{"formula": "monoclinic Mn3Au11", "sg": "C2/m", "case": "(20-1) facet", "xc": "r²SCAN", "WF [eV]": 4.72}
{"formula": "trigonal Ti2ZrSe4Te2", "sg": "P-3m1", "case": "lattice parameters set to Hf2ZrSe4Te2 values", "xc": "r²SCAN+D3(BJ)", "density of states within about 0.2 eV of the Fermi energy [states/eV per atom]": 0.271}
{"formula": "tetragonal BiIn3Te2", "sg": "I4/mmm", "xc": "r²SCAN+rVV10", "DOS at EF [per eV per atom]": 0.33}
{"formula": "trigonal W7Ge3", "sg": "P-3m1", "xc": "r²SCAN", "formation energy [eV atom⁻¹]": 0.11}
{"formula": "tetragonal Ti2AgZn", "sg": "P4mm", "xc": "r²SCAN", "N_3d(EF) of Ti in states/(eV·Ti atom)": 0.75, "N_4d(EF) of Ag in states/(eV·Ag atom)": 0.037, "N_3d(EF) of Zn in states/(eV·Zn atom)": 0.010}
{"formula": "hexagonal Rb2GeF6", "sg": "P63mc", "case": "Ba_Rb (site 1 of 2), site fraction 1/8", "xc": "PET-OMat-S+D3(BJ) (machine-learned potential)", "substitutional energy [eV]": -1.10}
{"formula": "trigonal Bi2Mg4O9", "sg": "P-3c1", "case": "temperature: 300 K", "xc": "r²SCAN", "median mean free path of heat carriers [nm]": 95, "median vg (heat carriers) [km s⁻¹]": 3.2, "median τ of heat-carrying phonons [ps]": 20}
{"formula": "hexagonal La2SnO5", "sg": "P63/mmc", "xc": "r²SCAN+rVV10", "magnetization M [μ_B/atom]": 0.00}
{"formula": "rhombohedral Bi6TeO12", "sg": "R-3", "case": "Cl_O, 18f site at (0.04, 0.2, 0.39), most favorable growth conditions for the defect", "xc": "r²SCAN+rVV10 with HSE06 band edges", "formation energy (EF = Eg/2) [eV]": 2.29}
{"formula": "trigonal Zn3S2Te", "sg": "P3m1", "xc": "PBEsol0", "computed band gap [eV]": 1.83}
{"formula": "triclinic Hg2(H2S)(SH)", "sg": "P1", "xc": "r²SCAN+rVV10", "daylight transmittance of a 10 nm film [%]": 76, "spectral width of the hyperbolic regime [eV]": 1.56, "average interband ε₂ between 800 and 2500 nm": 0.00}
{"formula": "tetragonal BaIrAsF", "sg": "P4/nmm", "xc": "r²SCAN", "real part of the dielectric constant at a wavelength of 633 nm": 7.4, "imaginary part of the dielectric function at 633 nm": 4.0}
{"formula": "monoclinic CaHPO3·H2O", "sg": "P21/c", "xc": "r²SCAN with spin–orbit coupling", "valence-band spin-splitting energy [meV]": 0.00, "valence-band spin-splitting strength αv [eV Å]": 0.00, "spin splitting of the conduction band [meV]": 0.00, "spin-splitting strength α in the conduction band [eV Å]": 0.00}
{"formula": "beta-Si3N4", "sg": "P63/m", "case": "Ge on Si's site next to Ti on Si's site", "xc": "r²SCAN", "remark": "Ge_Si–Ti_Si(-3) has rearranged away from the named sites; some electrons of Ge_Si–Ti_Si(-3) may be the host's own", "E_bind (> 0 is attractive) for Ge_Si^{-2} + Ti_Si^{-1} → (Ge_Si-Ti_Si)^{-3} [eV]": -0.59}
{"formula": "tetragonal NpIr2Si2", "sg": "P4/nmm", "xc": "GGA-PBEsol", "remark": "not the ground state", "lattice constant a [Å]": 4.080, "c-axis lattice parameter [Å]": 9.817}
{"formula": "monoclinic Ag2SiTe3", "sg": "P21/c", "xc": "r²SCAN+rVV10", "second-order elastic constant C46 [GPa]": 1.3}
{"formula": "tetragonal Co3RhSi8", "sg": "P422", "xc": "HSE", "formation energy [eV atom⁻¹]": -0.25}
{"formula": "NbSbO4", "sg": "Pna21", "xc": "r²SCAN", "remark": "signs depend on the cell's orientation", "piezoelectric stress coefficient e15 [C/m2]": 0.45, "piezoelectric stress coefficient e24 [C/m2]": -1.62, "piezoelectric stress coefficient e31 [C/m2]": -2.22, "piezoelectric stress coefficient e32 [C/m2]": -6.91, "piezoelectric stress coefficient e33 [C/m2]": 1.87}
{"formula": "cubic ZnAl2O4(110)/cubic NaI(110) interface", "xc": "r²SCAN+rVV10 with HSE06 band edges", "valence band discontinuity ΔEv (positive if higher in ZnAl2O4) [eV]": -1.23, "conduction band discontinuity ΔEc (positive if higher in ZnAl2O4) [eV]": 0.337}
{"formula": "monoclinic Y4SbTe2Se", "sg": "P2/m", "xc": "r²SCAN+rVV10", "formation energy [eV atom⁻¹]": -1.66}
{"formula": "trigonal BSe", "sg": "P-3m1", "xc": "r²SCAN+rVV10 and r²SCAN", "hole Fröhlich parameter αh": 0.099, "stabilisation energy of the hole polaron [meV]": 6.9, "hole polaron effective mass [m_0]": 0.60, "averaged LO-phonon energy ELO [meV]": 70}
{"formula": "monoclinic SrMn(PO4)2", "sg": "C2/m", "xc": "HSE", "high-frequency dielectric constant": 3.49, "refractive index n": 1.87, "birefringence": 0.123, "reflectance R (hν < Eg)": 0.092, "clamped-ion polarisability [Å³ per formula unit]": 15.9}
{"formula": "cubic NaTl2InF6", "sg": "Fm-3m", "xc": "r²SCAN with spin–orbit coupling", "r2SCAN-calculated gap including spin-orbit effects [eV]": 4.58}
{"formula": "tetragonal Sc4Pd3Ag", "sg": "P4/mmm", "xc": "r²SCAN", "interband imaginary permittivity ε″ at 3 eV": 5.8, "interband imaginary permittivity ε″ at 5 eV": 12}